We ran r2SCAN on the (1 0 2) facet of tetragonal BaLa2ZnS5 (I4/mcm) (La-terminated, with S beneath) and found that its outer atoms move out from slab middle (La) is -0.34 Å.
When the (0 0 1) facet of monoclinic SrMo3O6(PO4)2 (P21/m) (O-terminated, with O and O beneath) is calculated with r2SCAN+U, the outer atoms move out from slab middle (O) is 0.05 Å.
When the (010) surface of La2Mg4PtAg (Amm2) (ending in La2Mg4PtAg over La2Mg4PtAg) is calculated with r2SCAN, the outer atoms move out from slab middle (Ag) is 0.02 Å, the outer atoms move out from slab middle (La) is -0.13 Å and the outer atoms move out from slab middle (Pt) is -0.37 Å.
When the (4 0 -1) facet of monoclinic Cu2ZrTe2Se (C2/m) (Te-terminated, with Cu and Te beneath) is calculated with r2SCAN, the outer atoms move out from slab middle (Te) is 0.05 Å.
When the (10-11) facet of rhombohedral Ti2CN (R-3m) (terminated by half a layer of N, with Ti beneath) is calculated with r2SCAN, the outer atoms move out from slab middle (N) is -0.16 Å.
We ran r2SCAN on the (1 0 0) facet of L21 SmAu2In (terminated by half a layer of Au, with SmIn beneath) and found that its outer atoms move out from slab middle (Au) is -0.27 Å.
We ran r2SCAN on the (1 1 0) facet of tetragonal CuFeSe2 (P-42m) (terminated by half a layer of FeSe, with CuSe beneath) and found that its outer atoms move out from slab middle (Fe) is -1.07 Å.
When the (0001) facet of trigonal PtB (P-3m1) (Pt-terminated, with B beneath) is calculated with r2SCAN, the outer atoms move out from slab middle (Pt) is -0.07 Å.
We ran r2SCAN on the (1 0 0) facet of L21 Ni2ZrAl (terminated by half a layer of Ni, with ZrAl beneath) and found that its outer atoms move out from slab middle (Ni) is -0.29 Å.
When the (1 0 0) facet of rock salt YN (YN-terminated, with YN beneath) is calculated with r2SCAN, the outer atoms move out from slab middle (Y) is -0.06 Å and the outer atoms move out from slab middle (N) is -0.11 Å.
When the (100) surface of c-Zr3N4 (I-43d) (ending in half a plane of Zr over 2 N) is calculated with r2SCAN, the outer atoms move out from slab middle (Zr) is -0.16 Å.
We ran r2SCAN+rVV10 on the (1 1 -2) facet of monoclinic La6Ge2Te3Se (C2/m) (La6Ge2Te3Se-terminated, with La6Ge2Te3Se beneath) and found that its outer atoms move out from slab middle (Ge) is -0.03 Å, its outer atoms move out from slab middle (Te) is 0.16 Å and its outer atoms move out from slab middle (Se) is -0.02 Å.
When the (0 1 0) facet of orthorhombic Ba2InSbSe5 (Cmc21) (Se-terminated, with Se beneath) is calculated with r2SCAN+rVV10, the outer atoms move out from slab middle (Se) is -0.03 Å.
We ran r2SCAN on the (0 0 1) facet of tetragonal BaCu6As2 (P4/mmm) (terminated by half a layer of Ba, with As beneath) and found that its outer atoms move out from slab middle (Ba) is -0.52 Å.
When the (11-20) facet of rhombohedral HgCdTeSe (R3m) (HgCdTeSe-terminated, with HgCdTeSe beneath) is calculated with r2SCAN+rVV10, the outer atoms move out from slab middle (Cd) is -0.73 Å, the outer atoms move out from slab middle (Hg) is -0.45 Å, the outer atoms move out from slab middle (Te) is 0.44 Å and the outer atoms move out from slab middle (Se) is -0.04 Å.
We ran r2SCAN on the (01-12) facet of rhombohedral Sr3MgPtO6 (R-3c) (terminated by half a layer of SrMg, with O beneath) and found that its outer atoms move out from slab middle (Sr) is -0.15 Å and its outer atoms move out from slab middle (Mg) is -0.18 Å.
When the (0 0 1) facet of orthorhombic Ni3Sn (Pmmn) (Sn-terminated, with Ni beneath) is calculated with r2SCAN, the outer atoms move out from slab middle (Sn) is 0.05 Å.
When the (10-10) facet of hexagonal Dy5Tl3 (P63/mcm) (Tl-terminated, with Dy beneath) is calculated with r2SCAN, the outer atoms move out from slab middle (Tl) is -0.14 Å.
We ran r2SCAN on the (0 1 -2) facet of triclinic Gd4Zr3O12 (P-1) (terminated by 2 O, with O beneath) and found that its outer atoms move out from slab middle (O) is -0.11 Å.
We ran r2SCAN+rVV10 on the (0001) facet of hexagonal Fe2Ga2S5 (P63/mmc) (S-terminated, with Ga beneath) and found that its outer atoms move out from slab middle (S) is 0.02 Å.
We ran r2SCAN on the (0 1 0) facet of monoclinic LiAsO3 (C2/c) (Li-terminated, with half a layer of O and Li beneath) and found that its outer atoms move out from slab middle (Li) is -0.30 Å.
When the (0 2 1) facet of triclinic MnC6O6N2H6S2F6 (P-1) (ON-terminated, with F beneath) is calculated with r2SCAN+U+rVV10, the outer atoms move out from slab middle (O) is -0.11 Å and the outer atoms move out from slab middle (N) is 0.00 Å.
When the (0 1 1) facet of orthorhombic Y3TaO7 (Cmcm) (O-terminated, with 2 O beneath) is calculated with r2SCAN, the outer atoms move out from slab middle (O) is 0.01 Å.
When the (001) surface of MgSe2 (Pnnm) (ending in half a plane of MgSe2 over MgSe2) is calculated with r2SCAN, the outer atoms move out from slab middle (Mg) is -0.50 Å and the outer atoms move out from slab middle (Se) is 0.03 Å.